First-principles data

Crystal  Symmetry  Case  Functional  Remark  Result
Y4Si2O7S3  I41/amd  zirconium replacing yttrium, site 16g at 0.17 0.42 0.88  HSE06  further charges may be stable  trap level E_t − E_v (+/0) 2.74 eV; trap depth E_c − E_t (+/0) 0.79 eV; trap level E_t − E_v (0/−) 3.32 eV; trap depth E_c − E_t (0/−) 0.21 eV
Cs2TcBr5F  I4mm  -  r²SCAN+rVV10  -  calculated minimum vertical gap between the valence and conduction bands 2.02 eV
C10H10N2O3  P-1  -  r²SCAN+rVV10  -  K_0 22 GPa
Sc5SiSe5  C2/m  -  r²SCAN  -  Re(ε) at 633 nm 7.6; Im(ε) at 633 nm 7.1
Hf3PtAl3Si2  P-62m  -  r²SCAN  -  Hf 5d contribution to N(E_F) in states per eV per Hf atom 1.45; Pt 5d contribution to N(E_F) in states per eV per Pt atom 0.32; Al 3p contribution to N(E_F) in states per eV per Al atom 0.21; Si 3p contribution to N(E_F) in states per eV per Si atom 0.16
rutile VO2  P42/mnm  +2.25% shear strain between [110] and [001]  MACE-MPA-0 (machine-learned potential)  -  strain energy 1.396 meV per atom; shearing stress (τ) 1.915 GPa
SrGeV2O8  C2/c  -  r²SCAN  -  average electron effective mass 3.70 m_0
Sc2MgIn2  P4/mbm  -  r²SCAN  -  In–In nearest-neighbor distance 2.85 Å; Mg–In nearest-neighbor distance 2.94 Å; Sc–In nearest-neighbor distance 2.95 Å
Rb2OsF8  Imm2  189Os Mössbauer resonance  r²SCAN  -  Os isomer shift relative to a ¹⁸⁹Ir source -0.13 mm/s
InGaF6  R-3  conduction-band electrons  r²SCAN+SOC  -  S at carrier concentration 1e+18 cm⁻³ and T = 600 K -498 uV/K; S at carrier concentration 1e+19 cm⁻³ and T = 600 K -302 uV/K; S at carrier concentration 1e+20 cm⁻³ and T = 600 K -127 uV/K
HfRuZn11  C2/m  -  r²SCAN  -  ρ × λ (worst axis) 19.6 ×10⁻¹⁶ Ω m²
alpha-tellurium dioxide  -  antimony replacing tellurium  HSE06  -  trap level E_t − E_v (+/−) 1.20 eV; trap depth E_c − E_t (+/−) 2.96 eV
Sc2MoFe3  P63/mmc  -  r²SCAN  -  largest sphere-integrated spin magnetic moment 2.37 Bohr magnetons
amorphous Al2O3  -  interstitial Ca  HSE06  this method failed its lab check; a learned potential made the glass  standard deviation of the (+1/0) trap level above E_V among sites 0.41 eV
Sb2SeSTe  Cc  -  PBEsol  doubtful  mean high-frequency relative permittivity 19.27; direction-averaged n(0) 4.390
BeTe(110) covered by Ta2Se3(10-1)  -  -  r²SCAN+rVV10  this method failed a lab check: work of separation  work of separation 0.279 J/m²
SnNbMoO6  P42nm  at 300 K  r²SCAN+U  -  lattice contribution to the thermal conductivity parallel to a 19 W/m·K; b-direction phonon thermal conductivity k_ph 19 W/m·K; lattice thermal conductivity along the c axis 21 W/m·K
La4Ru4Si3Ge  I4mm  -  PBEsol  -  lowest zone-centre optic mode frequency (negative when imaginary) 85.42 cm-1
Tl2UZr2Se6  C2/m  -  r²SCAN+rVV10  -  magnetic polarization J 0.14 T; spin polarization at E_F 13 %
Y3Rh2Au3  P-62m  -  phonons alone in r²SCAN, at 300 K  -  electron MFP at 300 K 6.92 nm
α-tin monosulfide  Pnma  antimony replacing tin, in the growth that favours it most  r²SCAN+rVV10 with HSE06 band edges  further charges may be stable  E_form at the VBM (q = +1) -0.23 eV; E_form at the VBM (q = 0) 0.94 eV; E_form at the VBM (q = -1) 2.15 eV
BaCu2O2  I41/amd  +3% shear strain between [100] and [001]  PET-OMat-S (machine-learned potential)  -  lowest zone-centre optic mode frequency (negative when imaginary) 46.63 cm-1
Fe4RhIr  C2/m  -  r²SCAN  -  Fe 3d contribution to N(E_F) in states per eV per Fe atom 0.51; Rh 4d contribution to N(E_F) in states per eV per Rh atom 0.23; Ir 5d contribution to N(E_F) in states per eV per Ir atom 0.26
cubic indium phosphide  F-43m  iron replacing indium  DD-RSH-CAM  -  ZPL position for electron capture by a center of charge 0 0.92 eV; lattice relaxation energy for electron capture by the 0 charge state 0.35 eV; ⟨ħω⟩ (e⁻ capture, initial q = 0) 24 meV; Huang–Rhys factor S (lower bound, electron capture, q = 0) 14.6; classical CC-diagram barrier to nonradiative electron trapping by a defect of charge 0 0.23 eV; peak photon energy emitted if electron capture by the 0 charge state is radiative 0.57 eV